DFT results

Compound	Symmetry	System	Functional	Result
GeSiC<sub>2</sub>	P-6m2, no. 187	at 1.5 GPa	rev-vdW-DF2	lowest optical phonon at the zone centre (negative if imaginary) 49.55 cm⁻¹; mean lattice thermal conductivity at 300 K 47.85 W/(m K); lattice thermal conductivity across the c axis at 300 K 70.11 W/(m K); lattice thermal conductivity along the c axis at 300 K 3.333 W/(m K); mean lattice thermal conductivity at 300 K with a single isotope of each element 50.56 W/(m K)
cubic boron phosphide	-	-1.6% uniaxial deformation along [001]	PET-MAD-S 1.6 (machine-learned potential)	lowest optical phonon at the zone centre (negative if imaginary) 811.6 cm⁻¹
Al<sub>2</sub>Ti	P6<sub>2</sub>22, no. 180	-	r2SCAN	lowest optical phonon at the zone centre (negative if imaginary) -109.5 cm⁻¹
NbTiMo4	Cmmm	-	SevenNet-l3i5 (machine-learned potential)	lowest optical phonon at the zone centre (negative if imaginary) 125.2 cm⁻¹